DFT results

r2SCAN gives Cu₂PdSc₂ (I4/mmm, no. 139) a Drude plasma frequency calculated with r2SCAN of 4.48 eV, a line resistivity at 8 nm linewidth and 300 K (square cross-section, r2SCAN) of 17.0 μΩ cm, a phonon-limited resistivity at 77 K from the Ziman formula (r2SCAN) of 2.46 μΩ cm, a τ_Drude(300 K) of 17.1 fs, a temperature coefficient of the phonon-limited resistivity at 300 K in r2SCAN of 0.358 % per K and a resistivity anisotropy ρ_max/ρ_min (r2SCAN) of 2.51.
r2SCAN gives P₂SSc₃ (Immm, no. 71) a Drude plasma frequency calculated with r2SCAN of 4.43 eV, a line resistivity at 8 nm linewidth and 300 K (square cross-section, r2SCAN) of 26.8 μΩ cm, a phonon-limited resistivity at 77 K from the Ziman formula (r2SCAN) of 1.08 μΩ cm, a r2SCAN Drude scattering time τ at 300 K of 17.9 fs, a temperature coefficient of resistivity (TCR) due to electron-phonon scattering at 300 K of 0.409 % per K and a resistivity anisotropy ρ_max/ρ_min (r2SCAN) of 1.07.